Formula	Symmetry	System	Method	Remark	Result	lab value
triclinic As₂CsSe₄	#2	-	r2SCAN+rVV10	-	mean Bader charge (Cs) 0.78 e; mean Bader charge (As) 0.59 e; mean Bader charge (Se) -0.49 e	-
Sc2O	P-3m1	-	DFT-r2SCAN	-	elastic constant (C11) 235 GPa; elastic constant (C12) 51.2 GPa; elastic constant (C13) 51.5 GPa; elastic constant (C33) 225 GPa; elastic constant (C44) 58.7 GPa; elastic constant (C14) -13.8 GPa	-
V₃Sb (100)/SnO₂ (100)	-	-	r2SCAN+rVV10	-	shortest distance across 1.79 Å; interface dipole -2.47 eV	-
hexagonal Mn₃Pt	#194	-	DFT-r2SCAN	-	magnetisation 0.73 T; spin polarisation at Fermi level -22 %	-
O₄PPu monazite	-	-	r2SCAN+U	-	magnetic moment 0.0 μB per atom	-
trigonal BBaO₅P	#154	hydrogen at an interstitial site	DFT-HSE06	-	transition level above valence band (+1/-1) 4.14 eV; transition level below conduction band (+1/-1) 3.39 eV	-
monoclinic Ag₂HgSe₂SiTe₂	#5	positive charge carriers (holes)	r2SCAN + spin-orbit coupling	The undoped crystal's own electrons and holes change the coefficient by 10 μV/K or more up to 10¹⁸ per cm³ at 600 K and up to 10¹⁹ at 900 K, and the second set's often at heavier doping and lower temperature too. Those values, of which some even have their sign reversed, hang on the gap, and on giving electrons and holes the same relaxation time. r2SCAN usually makes a gap too narrow. HSE06 gives these bands a gap of 0.88 eV	highest power factor over relaxation time (with a coefficient of at least 100 microvolt per K, 300 K) 14 ×10¹⁰ W/(m K² s)	-
cubic O₄SiZr	#216	-	r2SCAN0	-	computed band gap 7.4 eV	O4SiZr (phase not stated): band gap = 6.5 eV (approximate)
monoclinic MnO₆Sr₂W	#14	(001) surface plane, top layer a half layer of Sr, then O	r2SCAN+U	-	surface energy 1.3 J/m²	-
Bi2FeHfO6	P21/c	-	r2SCAN+U	-	electron effective mass 1.10 electron masses	-
cubic Al₆Cd₄O₁₂S	#217	-	DFT-r2SCAN	-	elastic constant (C11) 144 GPa; elastic constant (C12) 90.4 GPa; elastic constant (C44) 40.9 GPa	-
trigonal CF₂Y₂	#164	-	DFT-r2SCAN	-	shear modulus 75 GPa; Young's modulus 187 GPa	-
trigonal Bi₂C₆Ta₇	#164	-	DFT-r2SCAN	-	density 13.65 g/cm³; energy above competing phases 97 meV/atom; cohesive energy 7.58 eV/atom; states at Fermi level 0.42 per eV per atom	-
tetragonal Cu₃Ge₄NiY₂	#115	-	DFT-r2SCAN	-	colour CIELAB (L*) 77; colour CIELAB (a*) 1; colour CIELAB (b*) 1; colour CIELAB (C*) 1	-
hexagonal CeHI₂	#194	-	SCAN+rVV10	-	density of states within about 0.2 eV of the Fermi level 1.538 states/eV per atom; spin polarisation near the Fermi level 100 %; largest spin moment on one atom 0.957 μB	-
tetragonal Fe₃PtRh₂	#123	-	DFT-r2SCAN	-	volume 13 Å³ per atom	-